Computed values

triclinic C17H13N3O [P-1] was studied in r2SCAN+rVV10, where its average Bader volume of C equals 10.2 Å3, its average Bader volume of H equals 6.6 Å3, its average Bader volume of O equals 18.9 Å3 and its average Bader volume of N equals 14.1 Å3.
Fe4Pd15Zn [P4/mmm] was studied in r²SCAN, where its average Bader volume of Fe equals 10.8 Å3, its average Bader volume of Pd equals 15.6 Å3 and its average Bader volume of Zn equals 11.3 Å3.